[r²SCAN] Sc5CoGa2 (No. 55): unit cell volume = 311.7 Å³, number of formula units Z = 2
[PBE] GaZr4Se8 (No. 216): unit cell volume (52 atoms) = 1305 Å³
[PET-OMat-S (machine-learned potential)] In7GaAsSb7 (No. 160): volume of the unit cell (hexagonal axes) = 1675 Å³, number of formula units Z = 3, volume per atom = 34.89 Å³
[LDA] CsRbF4 (Cmmm): unit cell volume = 215.8 Å³, number of formula units Z = 2, volume per atom = 17.99 Å³